{"compound": "wurtzite-stannite copper zinc germanium sulfide", "method": "ensemble Monte Carlo (on r²SCAN's valleys corrected by HSE06)", "drop in electron drift velocity from its peak to its value at twice the peak field [%]": 18, "maximum of the electron velocity–field curve [10⁷ cm/s]": 1.39, "field required for 90% of maximum electron velocity [kV/cm]": 28, "electron mobility parallel to the electric field (Monte Carlo) [cm²/(V s)]": 730, "average energy per electron in an electric field of 100 kV/cm [eV]": 0.343, "transient electron drift velocity averaged over the initial 50 nm at 100 kV/cm [10⁷ cm/s]": 1.97}
{"compound": "chalcopyrite zinc silicon arsenide", "method": "ensemble Monte Carlo (on r²SCAN's valleys corrected by HSE06)", "drop in electron drift velocity from its peak to its value at twice the peak field [%]": 9, "maximum of the electron velocity–field curve [10⁷ cm/s]": 0.77, "field required for 90% of maximum electron velocity [kV/cm]": 59, "electron mobility parallel to the electric field (Monte Carlo) [cm²/(V s)]": 250, "average energy per electron in an electric field of 100 kV/cm [eV]": 0.241, "transient electron drift velocity averaged over the initial 50 nm at 100 kV/cm [10⁷ cm/s]": 0.90}